First-principles data

r²SCAN run on Re5In3Rb2O20 in C2/c finished: shear modulus = 5 GPa, Young's modulus = 14 GPa
r²SCAN run on Zr5Bi3P in P63/mcm finished: reflectance (450 nm) = 49 %, reflectance (550 nm) = 53 %, reflectance (633 nm) = 55 %, reflectance (650 nm) = 55 %